Q: What does r2SCAN+rVV10 give for orthorhombic calcium hexafluorozirconate (Pmn2$_1$)?
A: The magnetic moment is 0.00 μB/formula unit.

Q: What does MS2 give for cubic double perovskite strontium nickel tungstate (remark: other calculations of this phase find no net moment)?
A: The total magnetic moment is 2.0 μB per formula unit.

Q: What does r2SCAN meta-GGA give for monoclinic Sr$_4$HfRu$_3$O$_{12}$ (P2$_1$/c)?
A: The net magnetic moment is 6.0 μB/formula unit.

Q: What does r2SCAN+rVV10 give for orthorhombic BaGeN$_2$ (Cmce)?
A: The magnetic moment is 0.00 μB/formula unit.

Task: estimate the r2SCAN meta-GGA result for rhombohedral Lu$_8$Zr$_7$N$_6$ (R3m) (remark: the magnetic order is undecided).
Answer: magnetic moment per formula unit 0.60 μB

Task: estimate the DFT (PBE) result for tetragonal Y$_2$Fe (I4/mcm).
Answer: total spin moment 0.00 μB/formula unit

Q: What does r2SCAN meta-GGA give for Ti3O (R-3c)?
A: The net magnetic moment is 0.00 μB/formula unit.

Q: What does r2SCAN+rVV10 give for Fe2P-type barium iodide?
A: The magnetic moment is 0.00 μB per formula unit.

Task: estimate the SCAN+rVV10 result for GdSiO (C2/m).
Answer: total spin moment 0.00 μB per formula unit

Task: estimate the r2SCAN meta-GGA result for Ca4HfAs4 (P-3).
Answer: net magnetic moment 0.00 μB per formula unit

Task: estimate the r2SCAN+rVV10 result for tetragonal CsMnP (P4/nmm).
Answer: net moment 0.00 μB/formula unit

Task: estimate the DFT (PBEsol) result for tetragonal Mn$_4$Al$_4$SiGe$_3$ (I4mm) (remark: another spin order may be lower).
Answer: total magnetic moment 6.60 μB per formula unit

Q: What does HLE17 give for cubic Cs$_2$NaFeF$_6$ (Fm$\bar{3}$m) (remark: other calculations of this phase find no net moment)?
A: The net magnetisation per formula unit is 5.00 μ_B.

Task: estimate the DFT-LDA result for rhombohedral Fe$_3$CoS$_6$ (R$\bar{3}$) (remark: another spin order may be lower).
Answer: magnetic moment 1.87 μB/formula unit

Task: estimate the vdW-DF-C09 result for TiMoZrS3Se3 (R3) (remark: another spin order may be lower).
Answer: total spin moment per formula unit 1.13 μB

Q: What does r2SCAN meta-GGA give for rhombohedral Y$_2$Zn$_2$TaN$_5$ (R$\bar{3}$m)?
A: The total magnetic moment is 0.00 μB/formula unit.

Task: estimate the AM05 result for hexagonal TaRu$_3$Co$_2$ (P$\bar{6}$m2) (remark: another spin order may be lower).
Answer: net magnetic moment 2.02 μB per formula unit

Q: What does r2SCAN meta-GGA give for 2H-niobium disulfide?
A: The total magnetic moment is 0.00 μB/formula unit.

Q: What does HSE03 give for ScCo2Sn (Fm-3m) (remark: other calculations of this phase find no net moment)?
A: The magnetic moment is 2.97 μB/formula unit.

Q: What does r2SCAN meta-GGA give for orthorhombic Gd$_3$O$_3$N (Cmcm)?
A: The total spin moment per formula unit is 7.0 μB.

Q: What does r2SCAN meta-GGA give for orthorhombic TiV$_2$B$_4$ (Immm)?
A: The net moment is 0.00 μB/formula unit.

Q: What does r2SCAN meta-GGA give for Cd2AuAlS4 (I-42m)?
A: The net moment is 0.00 μB/formula unit.

Task: estimate the DFT (PBEsol) result for orthorhombic LiMnBiO (Pmma).
Answer: total spin moment per formula unit 0.00 μB

Q: What does r2SCAN meta-GGA give for tetragonal NaPt$_2$Al (I4/mmm)?
A: The total spin moment is 0.00 μB/formula unit.